Computed values

r2SCAN+U run on Li5TiCl8 (space group Cmmm) finished: me*[100] = 12 m₀
r2SCAN+rVV10 run on orthorhombic FrMnCmSe3 (space group Cmcm, no. 63) finished: electron effective mass along the c axis = 2.1 m₀, me*[100] = 3.3 m₀, electron effective mass along b = 26 m₀
r2SCAN+rVV10 run on monoclinic Rb2CdZn2S4 (space group C2/m, no. 12) finished: electron effective mass along b = 0.25 m₀, effective mass mn* for electrons 12° away from [10−1] = 0.27 m₀, effective mass mn* for electrons 28° away from [101] = 0.29 m₀
r2SCAN+U+rVV10 run on monoclinic VIBr (space group P21/m, no. 11) finished: electron effective mass along b = 1.2 m₀, effective mass mn* for electrons 17° away from [10−1] = 7.0 m₀
r2SCAN+rVV10 run on rhombohedral Tl3PaU3S8 (space group R-3m, no. 166) finished: effective mass of electrons in the (001) plane = 0.39 m₀, electron effective mass along the c axis = 3.2 m₀
r2SCAN+rVV10 run on Sr4As2O (space group P21/m) finished: effective mass of electrons normal to the (100) plane = 0.16 m₀, electron effective mass along b = 0.18 m₀, electron effective mass along the c axis = 0.40 m₀
r2SCAN+rVV10 run on monoclinic Rb3CeSc2Te6 (space group C2/m, no. 12) finished: electron effective mass along b = 0.89 m₀, mn* at 5° to the bc-plane normal = 0.91 m₀, conduction-band effective mass at 5° from the c axis = 1.2 m₀
r2SCAN meta-GGA run on AmGeF7 (space group P21) finished: electron effective mass along b = 40 m₀
r2SCAN meta-GGA run on RaPdO3 (space group P63/mmc) finished: effective mass of electrons in the (001) plane = 2.0 m₀, electron effective mass along the c axis = 0.72 m₀
r2SCAN meta-GGA run on orthorhombic CaSbF5 (space group Pbcm, no. 57) finished: electron effective mass along b = 0.71 m₀, electron effective mass along the c axis = 1.1 m₀, me*[100] = 1.1 m₀
r2SCAN+U run on UP2O7 (space group P1) finished: me* at 38° from the (010) plane normal = 35 m₀, conduction-band effective mass at 51° from the c axis = 46 m₀
r2SCAN+rVV10 run on Rb3SnBr6 (space group R-3) finished: effective mass of electrons in the (001) plane = 2.3 m₀, electron effective mass along the c axis = 2.7 m₀
r2SCAN meta-GGA run on monoclinic Rb3Mg2PaO6 (space group C2/m, no. 12) finished: me* along [101] = 5.1 m₀, electron effective mass along b = 34 m₀
r2SCAN+U run on Mn3OF6 (space group P1) finished: effective mass mn* for electrons 6° away from [011] = 15 m₀, effective mass mn* for electrons 16° away from [1−11] = 18 m₀, mn* at 26° to the bc-plane normal = 32 m₀
r2SCAN meta-GGA run on monoclinic Pr2(I2O6)(IO3)4 (space group P21/c, no. 14) finished: mn* at 10° to the bc-plane normal = 2.3 m₀, electron effective mass along b = 2.6 m₀, conduction-band effective mass at 10° from the c axis = 4.4 m₀
r2SCAN+U+rVV10 run on monoclinic Tl2BaMoCl8 (space group P2/m, no. 10) finished: effective electron mass along c* = 1.3 m₀, electron effective mass along b = 2.5 m₀, me*[100] = 4.0 m₀
r2SCAN+rVV10 run on orthorhombic Rb2BeHfSe4 (space group Fddd, no. 70) finished: me*[100] = 0.82 m₀, electron effective mass along b = 1.0 m₀, electron effective mass along the c axis = 2.1 m₀
r2SCAN+U run on monoclinic MnV5O12 (space group C2, no. 5) finished: conduction-band effective mass at 11° from the c axis = 2.8 m₀, mn* at 11° to the bc-plane normal = 6.9 m₀, electron effective mass along b = 14 m₀
r2SCAN+rVV10 run on BaCaBr4 (space group P2/c) finished: conduction-band effective mass at 4° from the c axis = 0.42 m₀, mn* at 4° to the bc-plane normal = 0.47 m₀, electron effective mass along b = 0.49 m₀
r2SCAN meta-GGA run on NaSr3Y(PO4)3F (space group P-3) finished: effective mass of electrons in the (001) plane = 0.53 m₀, electron effective mass along the c axis = 0.50 m₀
r2SCAN+U run on monoclinic NaCr(CO3)(SO4) (space group P21, no. 4) finished: electron effective mass along b = 1.1 m₀
r2SCAN+rVV10 run on triclinic C10H22PPt (space group P-1, no. 2) finished: me* along [110] = 2.7 m₀, effective mass mn* for electrons 14° away from [1−11] = 19 m₀, effective mass mn* for electrons 18° away from [011] = 46 m₀
r2SCAN+U run on trigonal Rb2U(PO4)2 (space group P-3, no. 147) finished: effective mass of electrons in the (001) plane = 8.8 m₀
r2SCAN+U run on monoclinic Mg2V3O8 (space group C2/m, no. 12) finished: conduction-band effective mass at 4° from the c axis = 2.0 m₀, mn* at 4° to the bc-plane normal = 8.8 m₀, electron effective mass along b = 12 m₀
r2SCAN meta-GGA run on orthorhombic lead chromate finished: electron effective mass along b = 0.69 m₀, electron effective mass along the c axis = 1.9 m₀, me*[100] = 2.0 m₀
r2SCAN+rVV10 run on triclinic C16H14N2O (space group P-1, no. 2) finished: effective mass mn* for electrons 22° away from [1−10] = 2.5 m₀, effective mass mn* for electrons 6° away from [01−1] = 4.8 m₀, effective mass mn* for electrons 13° away from [111] = 12 m₀
r2SCAN meta-GGA run on tetragonal Ba4CaZr5O15 (space group I-42m, no. 121) finished: effective mass of electrons in the (001) plane = 0.68 m₀, electron effective mass along the c axis = 0.81 m₀
r2SCAN+U run on tetragonal CoSb2O4 (space group P42/m, no. 84) finished: effective mass of electrons in the (001) plane = 4.1 m₀, electron effective mass along the c axis = 0.49 m₀
r2SCAN+U+rVV10 run on monoclinic Cs3SrCr2Cl9 (space group C2, no. 5) finished: mn* at 12° to the bc-plane normal = 0.83 m₀, conduction-band effective mass at 12° from the c axis = 5.0 m₀, electron effective mass along b = 5.1 m₀
r2SCAN+rVV10 run on triclinic C11H14N4 (space group P-1, no. 2) finished: mn* at 6° to the bc-plane normal = 13 m₀, effective mass mn* for electrons 7° away from [01−1] = 20 m₀, effective mass mn* for electrons 2° away from [011] = 24 m₀
r2SCAN+rVV10 run on triclinic C11H13NO3 (space group P-1, no. 2) finished: me* at 4° from a = 1.9 m₀, electron effective mass at 14° from c* = 3.7 m₀, me* at 14° from b = 22 m₀
r2SCAN meta-GGA run on monoclinic Na3Pb2NbS6 (space group C2/m, no. 12) finished: electron effective mass along b = 1.8 m₀, me* at 5° from a = 2.4 m₀, electron effective mass at 5° from c* = 3.0 m₀